At the r²SCAN+rVV10 level, CoSn3Te (P21) shows a (ρλ)_max (worst transport axis) of 96.3 ×10⁻¹⁶ Ω m² and a spin polarization of the current of 8 %. According to r²SCAN+rVV10, tetragonal BiLa2Sb4 (P-4m2) has a (ρλ)_max (worst transport axis) of 127 ×10⁻¹⁶ Ω m². At the r²SCAN+rVV10 level, monoclinic Ta2Te3 (C2/m) shows a (ρλ)_max (worst transport axis) of 99.6 ×10⁻¹⁶ Ω m². According to r²SCAN, monoclinic Al11FeLa (C2/m) has a (ρλ)_max (worst transport axis) of 28.1 ×10⁻¹⁶ Ω m². At the r²SCAN level, monoclinic Zn3Co2La2 (C2/m) shows a (ρλ)_max (worst transport axis) of 39.0 ×10⁻¹⁶ Ω m². According to r²SCAN, monoclinic Sn2GaAu6 (C2/m) has a (ρλ)_max (worst transport axis) of 20.9 ×10⁻¹⁶ Ω m². According to r²SCAN, orthorhombic Ir5Co (Cmmm) has a (ρλ)_max (worst transport axis) of 10.0 ×10⁻¹⁶ Ω m². At the r²SCAN level, tetragonal GaIrNiV (I-4m2) shows a (ρλ)_max (worst transport axis) of 35.7 ×10⁻¹⁶ Ω m² and a spin polarization of the current of 72 %.